Simulation summary

At the r2SCAN+rVV10 level, LiO4Re (P31c) shows a magnetic moment of 0.00 μB per formula unit.

At the r2SCAN+rVV10 level, Ba2SbBSe5 (C2/m) shows a magnetic moment of 0.00 μB per formula unit.

At the r2SCAN level, F4Pb (I4/mmm) shows a magnetic moment of 0.00 μB per formula unit.

According to PBEsol, CoPtRuW (Pmmm) has a magnetic moment of 0.36 μB per formula unit.

At the r2SCAN level, Ca11O18SSi4 (I4/mmm) shows a magnetic moment of 0.00 μB per formula unit.

According to r2SCAN+rVV10, In5Sb6 (P-3m1) has a magnetic moment of 0.00 μB per formula unit.

According to PBEsol, FePt3Ni2 (P-1) (remark: another spin order may be lower) has a magnetic moment of 5.29 μB per formula unit.

According to r2SCANh, Ag16Al15S24SbSe8 (P1) has a magnetic moment of 0.00 μB per formula unit.